Within r²SCAN, TiIrRuSn [I-4m2] is found to have a density of 12.26 g/cm³, a mean distance to the nearest neighbour of 2.739 Å, a lattice constant a of 4.230 Å, a lattice constant c of 6.962 Å and a mean distance from the Ru site to its 12 nearest neighbours of 2.823 Å.
RuSb4 [C2221, orthorhombic] was studied in HSE06, where its density equals 7.816 g/cm³, its mean distance to the nearest neighbour equals 2.612 Å, its lattice constant a equals 6.114 Å, its lattice constant b equals 12.33 Å, its lattice constant c equals 6.629 Å and its mean distance from the Sb site to its 4 nearest neighbours equals 2.787 Å.
Within r2SCAN+U, Ca6MnSc(BO3)6 [P-1, triclinic] is found to have a density of 3.30 g/cm³ and an energy above competing phases of 30 meV/atom.
amorphous Hf60Y22Al18 oxynitride with 20% N was studied in r2SCAN+rVV10 (remark: a learned potential made the glass), where its density equals 7.68 g/cm³.
Within r²SCAN, Pd6PH2 [P2221, orthorhombic] is found to have a density of 10.02 g/cm³, an energy above competing phases of 26 meV/atom, a cohesive energy of 3.89 eV/atom and a states at Fermi level of 0.33 per eV per atom.
Within r2SCAN+U, MnCrBO4 [Pnma, orthorhombic] is found to have a density of 4.44 g/cm³.
Within r²SCAN, RbDy2AlO5 [R32, rhombohedral] is found to have a density of 6.34 g/cm³.
YPdCuSn2 [I-4m2, tetragonal] was studied in r²SCAN, where its density equals 7.78 g/cm³.
NbGeAs [P4/nmm, tetragonal] was studied in r²SCAN, where its density equals 7.81 g/cm³, its energy above competing phases equals 21 meV/atom, its cohesive energy equals 4.89 eV/atom and its states at Fermi level equals 0.31 per eV per atom.
Within r2SCAN+rVV10, La2CoTiS5 [Pmc21, orthorhombic] is found to have a density of 5.06 g/cm³, an energy above competing phases of 75 meV/atom and a cohesive energy of 5.62 eV/atom.
amorphous (Al2O3)0.852(SiO2)0.148 was studied in r2SCAN+rVV10 (remark: a learned potential made the glass), where its density equals 3.19 g/cm³.
MoSbO4 [I41md, tetragonal] was studied in r2SCAN+U, where its density equals 6.50 g/cm³ and its energy above competing phases equals 8 meV/atom.
Within r2SCAN+rVV10, Hf2Ti2N3 [C2/m, monoclinic] is found to have a density of 9.84 g/cm³, an energy above competing phases of -1 meV/atom, a cohesive energy of 7.19 eV/atom and a states at Fermi level of 0.42 per eV per atom.
Within r²SCAN, W3S7O2 [Cmmm, orthorhombic] is found to have a density of 4.533 g/cm³, a mean distance to the nearest neighbour of 2.197 Å, a lattice constant a of 9.071 Å, a lattice constant b of 15.83 Å, a lattice constant c of 4.122 Å and a mean distance from O to its 2 nearest neighbours of 2.061 Å.
Within r²SCAN, La2Au5Ge3 [Ibam, orthorhombic] is found to have a density of 11.55 g/cm³, an energy above competing phases of 6 meV/atom, a cohesive energy of 4.30 eV/atom and a states at Fermi level of 0.40 per eV per atom.
TiTaMnNi [F-43m, cubic] (+0.5% biaxial strain in the (001) plane) was studied in r²SCAN, where its density equals 10.35 g/cm³, its mean distance to the nearest neighbour equals 2.613 Å, its shortest distance from Ti to its first shell of neighbours equals 2.613 Å, its longest distance from Ti to its first shell of neighbours equals 2.613 Å and its strain normal to the (001) plane equals -0.576 %.